Q: What does PBE give for FeCo8Se6S2 [I4/mmm]?
A: The cell volume (Z = 2) is 528.2 Å³ and the volume per atom is 15.54 Å³.

Task: estimate the r2SCAN result for Zr₃AlGe₂Se₃ [No. 59].
Answer: volume of the conventional unit cell 347.9 Å³ and number of formula units Z 2

Task: estimate the MS-PBEl result for SnCdAgCuS₄ [No. 82].
Answer: volume of the unit cell 372.0 Å³, number of formula units Z 2 and volume per atom 23.25 Å³

Task: estimate the rigid-ion Morse (force field) result for ZrGe₃O₈ [No. 10].
Answer: volume of the unit cell 122.6 Å³, number of formula units Z 1 and volume per atom 10.22 Å³

Q: What does MACE-MPA-0 (machine-learned potential) give for TaAlBa₂O₆ [No. 225]?
A: The cell volume V (40 atoms) is 521.3 Å³ and the volume per atom is 13.03 Å³.

Task: estimate the r2SCAN result for Pb₂Mo [No. 180].
Answer: unit cell volume 198.6 Å³ and number of formula units Z 3

Task: estimate the r2SCAN+rVV10 result for Pa₂CeRb₂Te₆ [No. 12].
Answer: volume of the conventional unit cell 915.0 Å³ and number of formula units Z 2

Task: estimate the r2SCAN result for TaHf₄N₅ [No. 87].
Answer: unit cell volume 227.8 Å³, number of atoms in the cell 20 and volume per atom 11.39 Å³

Task: estimate the LDA result for CdBa [No. 221].
Answer: unit cell volume (Z = 1) 67.02 Å³

Task: estimate the HSE06 result for Ir2In3 [P-3m1].
Answer: volume of the conventional unit cell 96.62 Å³, number of formula units Z 1 and volume per atom 19.32 Å³

Task: estimate the LDA result for LaYCu2O6 [R32].
Answer: unit cell volume (hexagonal axes, Z = 3) 322.4 Å³

Q: What does r2SCAN give for AlW₇ [No. 123]?
A: The unit cell volume is 125.9 Å³ and the number of formula units Z is 1.

Q: What does PET-OMat-S (machine-learned potential) give for face-centered cubic Ta?
A: The cell volume (4 atoms) is 75.61 Å³.

Task: estimate the EAM (force field) result for AlNi₆Ti₅ [No. 71] (remark: doubtful: it relaxed to a cell whose proportions differ from the given one's by over 8%).
Answer: conventional cell volume (Z = 2) 338.1 Å³

Task: estimate the r2SCAN+U result for Zn3Cr4PaO12 [Im-3].
Answer: volume of the conventional unit cell 400.4 Å³ and number of formula units Z 2

Q: What does PBEsol give for Cu2Sb [P4/nmm]?
A: The cell volume (6 atoms) is 94.63 Å³.